Computed values

| Crystal | Method | Remark | Result |
|---|---|---|---|
| monolayer PdSe2 on Rh(100) | r²SCAN+rVV10 | the sheet didn't stay whole | unrelaxed work of separation 2.33 J/m²; spacing 2.02 Å; work function of the contact 5.19 eV; change of vacuum level on adding the sheet -0.0566 eV |
| 1L-MoSi2N4 contacted by Ta (111) | r²SCAN+rVV10 | - | unrelaxed work of separation 0.618 J/m²; spacing 2.53 Å; work function of the contact 3.94 eV; change of vacuum level on adding the sheet -0.530 eV |
| 1L-WS2 contacted by Pd (110) | r²SCAN+rVV10 | - | unrelaxed work of separation 1.51 J/m²; spacing 2.18 Å; work function of the contact 4.80 eV |
| 1L-WSi2N4 contacted by Rh (100) | r²SCAN+rVV10 | - | unrelaxed work of separation 0.593 J/m²; spacing 2.77 Å; work function of the contact 5.20 eV; change of vacuum level on adding the sheet -1.31 eV |
| monolayer GeSe on Ru(11-20) | r²SCAN+rVV10 | the sheet didn't stay whole | unrelaxed work of separation 4.349 J/m²; work function of the contact 4.421 eV |
| 1L-PtS2 contacted by PtTe2 | r²SCAN+rVV10 | - | unrelaxed work of separation 0.270 J/m²; spacing 3.35 Å; work function of the contact 4.39 eV; change of vacuum level on adding the sheet 0.442 eV |
| 1L-WSSe (S side down) contacted by Os (0001) | r²SCAN+rVV10 | - | unrelaxed work of separation 1.52 J/m²; spacing 2.33 Å; work function of the contact 5.36 eV; change of vacuum level on adding the sheet -1.44 eV |
| 1L-MoSSe (S side down) contacted by Sc (0001) | r²SCAN+rVV10 | the sheet didn't stay whole | unrelaxed work of separation 3.09 J/m²; spacing 1.75 Å; work function of the contact 3.85 eV; change of vacuum level on adding the sheet 0.390 eV |
| 1L-PtS2 contacted by As (0001) | r²SCAN+rVV10 | - | unrelaxed work of separation 0.262 J/m²; spacing 3.29 Å; work function of the contact 4.26 eV; change of vacuum level on adding the sheet 0.485 eV |
| 1L-MoTe2 contacted by RuO2 (110) | r²SCAN+rVV10 | - | unrelaxed work of separation 0.523 J/m²; spacing 2.334 Å; work function of the contact 5.468 eV; change of vacuum level on adding the sheet -0.729 eV |
| 1L-WSe2 contacted by Y (10-10) | r²SCAN+rVV10 | the sheet didn't stay whole | unrelaxed work of separation 2.04 J/m²; spacing 2.08 Å; work function of the contact 3.49 eV; change of vacuum level on adding the sheet 1.03 eV |
| 1L-Bi2Se3 contacted by Ti (10-10) | r²SCAN+rVV10 | the sheet didn't stay whole | unrelaxed work of separation 6.063 J/m²; spacing 1.102 Å; work function of the contact 3.846 eV; change of vacuum level on adding the sheet 1.328 eV |
| 1L-WS2 contacted by TaN (110) | r²SCAN+rVV10 | - | unrelaxed work of separation 1.351 J/m²; spacing 2.514 Å; work function of the contact 4.363 eV; change of vacuum level on adding the sheet -0.046 eV |
| 1L-WSi2N4 contacted by Sc (0001) | r²SCAN+rVV10 | - | unrelaxed work of separation 0.588 J/m²; spacing 2.33 Å; work function of the contact 3.61 eV; change of vacuum level on adding the sheet -0.747 eV |
| monolayer α-In2Se3 (tetrahedral In down) on Pt(110) | r²SCAN+rVV10 | the sheet didn't stay whole | unrelaxed work of separation 1.90 J/m²; spacing 2.12 Å; work function of the contact 5.31 eV |
| 1L-Bi2Te3 contacted by 1T-TaS2 | r²SCAN+rVV10 | - | unrelaxed work of separation 0.276 J/m²; spacing 3.32 Å; work function of the contact 5.21 eV |
| 1L-WSSe (Se side down) contacted by Ru (10-11) | r²SCAN+rVV10 | - | unrelaxed work of separation 1.352 J/m²; spacing 2.302 Å; work function of the contact 5.003 eV; change of vacuum level on adding the sheet -0.056 eV |
| 1L-HfS2 contacted by NiTe2 | r²SCAN+rVV10 | - | unrelaxed work of separation 0.277 J/m²; spacing 3.377 Å; work function of the contact 4.646 eV; change of vacuum level on adding the sheet 0.515 eV |
| 1L-MoTe2 contacted by Ag (110) | r²SCAN+rVV10 | - | unrelaxed work of separation 0.788 J/m²; spacing 2.654 Å; work function of the contact 4.127 eV |
| 1L-WSSe (S side down) contacted by Td-WTe2 | r²SCAN+rVV10 | - | unrelaxed work of separation 0.272 J/m²; spacing 3.42 Å; work function of the contact 4.49 eV; change of vacuum level on adding the sheet -0.588 eV |
| 1L-MoTe2 contacted by RuAl (110) | r²SCAN+rVV10 | - | unrelaxed work of separation 1.65 J/m²; spacing 2.58 Å; work function of the contact 4.85 eV; change of vacuum level on adding the sheet -0.563 eV |
| 1L-PtSe2 contacted by Ir (100) | r²SCAN+rVV10 | - | unrelaxed work of separation 1.87 J/m²; spacing 2.25 Å; work function of the contact 5.76 eV; change of vacuum level on adding the sheet -0.697 eV |
| monolayer SnS2 on Ru(0001) | r²SCAN+rVV10 | the sheet didn't stay whole | unrelaxed work of separation 6.15 J/m²; spacing 1.79 Å; work function of the contact 5.14 eV; change of vacuum level on adding the sheet 0.745 eV |
| 1L-MoSe2 contacted by In (001) | r²SCAN+rVV10 | - | unrelaxed work of separation 0.413 J/m²; spacing 3.243 Å; work function of the contact 4.064 eV; change of vacuum level on adding the sheet 0.302 eV |
| 1L-MoSe2 contacted by Al (110) | r²SCAN+rVV10 | - | unrelaxed work of separation 0.546 J/m²; spacing 2.678 Å; work function of the contact 4.094 eV |
| 1L-MoSi2N4 contacted by Nb (100) | r²SCAN+rVV10 | - | unrelaxed work of separation 0.769 J/m²; spacing 2.521 Å; work function of the contact 3.650 eV; change of vacuum level on adding the sheet -0.240 eV |
| monolayer h-BN on Td-MoTe2 | r²SCAN+rVV10 | - | unrelaxed work of separation 0.257 J/m²; spacing 3.502 Å; work function of the contact 4.698 eV; change of vacuum level on adding the sheet -0.188 eV |
| 1L-WSi2N4 contacted by RhTe2 | r²SCAN+rVV10 | - | unrelaxed work of separation 0.286 J/m²; spacing 3.52 Å; work function of the contact 5.19 eV; change of vacuum level on adding the sheet -0.298 eV |
| 1L-ZrS3 contacted by Ir (100) | r²SCAN+rVV10 | the sheet didn't stay whole | unrelaxed work of separation 2.86 J/m²; spacing 2.05 Å; work function of the contact 5.74 eV; change of vacuum level on adding the sheet -0.788 eV |
| monolayer phosphorene on PdTe2 | r²SCAN+rVV10 | - | unrelaxed work of separation 0.340 J/m²; spacing 3.336 Å; work function of the contact 4.801 eV; change of vacuum level on adding the sheet -0.020 eV |
| monolayer BiOBr on Pb(100) | r²SCAN+rVV10 | - | unrelaxed work of separation 0.265 J/m²; spacing 3.45 Å; work function of the contact 3.97 eV; change of vacuum level on adding the sheet 0.484 eV |
| monolayer ZrS2 on Ag(111) | r²SCAN+rVV10 | - | unrelaxed work of separation 0.850 J/m²; spacing 2.50 Å; work function of the contact 4.45 eV; change of vacuum level on adding the sheet 0.758 eV |